With GW (G₀W₀@PBE), we obtain for B2AsSb (P-4m2) a calculated band-gap energy of 1.26 eV.

Calculations on GaAlN2 (P3m1) (+3% biaxial strain in the (0001) plane) with DFT-PBEsol yield an out-of-plane strain ε⊥ for the (0001) orientation of -1.573 %.

With r²SCAN+rVV10, we obtain for LiBi3S5 (C2/m, no. 12) an E_f of -0.64 eV atom⁻¹.

Calculations on K2Li2Be3F10 (Fdd2, no. 43) with r²SCAN+rVV10 yield an E_f of -3.37 eV atom⁻¹.